Simulation summary

Task: estimate the GLLB-SC result for wurtzite BeO (No. 186).
Answer: hole mass (harmonic mean over directions) 1.169 m_e